Compound  Space group  Functional  Remark  Result
shortite Na2Ca2C3O9  -  r2SCAN  signs depend on the cell's orientation  purely electronic Pockels coefficient r33 0.85 pm/V; purely electronic Pockels coefficient r13 -0.61 pm/V; purely electronic Pockels coefficient r51 -0.63 pm/V; purely electronic Pockels coefficient r42 -0.22 pm/V; purely electronic Pockels coefficient r23 -0.21 pm/V
Ga5P3Se2S  Pmm2  r2SCAN  signs depend on the cell's orientation  purely electronic Pockels coefficient r51 2.35 pm/V; purely electronic Pockels coefficient r13 2.29 pm/V; purely electronic Pockels coefficient r23 -2.47 pm/V; purely electronic Pockels coefficient r42 -2.46 pm/V; purely electronic Pockels coefficient r33 0.39 pm/V
Zn3CdSe4  Amm2  r²SCAN and r²SCAN+rVV10  signs depend on the cell's orientation  purely electronic Pockels coefficient r42 -2.37 pm/V; purely electronic Pockels coefficient r23 -2.37 pm/V; purely electronic Pockels coefficient r51 2.15 pm/V; purely electronic Pockels coefficient r13 2.16 pm/V; purely electronic Pockels coefficient r33 -0.20 pm/V
Zn2PN3  Cmc2_1  r2SCAN  signs depend on the cell's orientation  purely electronic Pockels coefficient r42 0.63 pm/V; purely electronic Pockels coefficient r23 0.64 pm/V; purely electronic Pockels coefficient r51 0.46 pm/V; purely electronic Pockels coefficient r13 0.47 pm/V; purely electronic Pockels coefficient r33 -0.43 pm/V